Simulation summary

BaYbFe4O7 [P2_1] by r2SCAN+U → crystal density 6.00 g/cm^3, energy of formation including the spin-orbit interaction -2.166 eV/atom
Sr2Pd3PtIn4 [P-4m2] by r²SCAN → crystal density 8.12 g/cm^3
NbTl2F4 [Fmmm] by GGA-PBEsol → crystal density 5.707 g/cm^3, average nearest-neighbor distance ⟨dNN⟩ 2.271 Å, Nb–neighbour distance averaged over the 6 closest atoms 1.978 Å
ZnMnAlS4 [Imma] by r²SCAN → crystal density 3.60 g/cm^3
CoAs2O4 [P42/mbc] by r2SCAN+U → crystal density 4.56 g/cm^3, energy above the lowest-energy combination of other phases -13 meV per atom
PbNd4Te3 [Cmmm] by r²SCAN → crystal density 7.39 g/cm^3, energy above the lowest-energy combination of other phases 6 meV per atom, density of states at the Fermi level 0.40 per eV per atom
amorphous titanium-aluminum-niobium (55 at.% Ti, 27 at.% Al and 18 at.% Nb) by r²SCAN (remark: a learned potential made the glass; some cells are partly ordered) → volumetric mass density 4.89 g/cm^3
Ca7NiIr2O12 [R32] by r2SCAN+U → crystal density 5.57 g/cm^3
MgGa2GeN4 [I-42m] by r²SCAN → crystal density 5.27 g/cm^3, energy above the lowest-energy combination of other phases 24 meV per atom, atomisation energy per atom 4.47 eV/atom
In2BrCl [P4/mmm], 1 + 1 superlattice by GGA-PBEsol → crystal density 4.376 g/cm^3, average nearest-neighbor distance ⟨dNN⟩ 3.195 Å, lattice parameter along the a axis 4.519 Å, lattice constant c 6.411 Å, Br–neighbour distance averaged over the 6 closest atoms 3.199 Å, Cl–neighbour distance averaged over the 6 closest atoms 3.199 Å
Cs8Rb9O4 [P-3] by r2SCAN+rVV10 → crystal density 2.55 g/cm^3, energy above the lowest-energy combination of other phases 47 meV per atom, atomisation energy per atom 1.83 eV/atom, density of states at the Fermi level 0.42 per eV per atom
CsYNi4Hf4Te10 [Cm] by r²SCAN → crystal density 5.56 g/cm^3, energy above the lowest-energy combination of other phases 38 meV per atom, atomisation energy per atom 4.53 eV/atom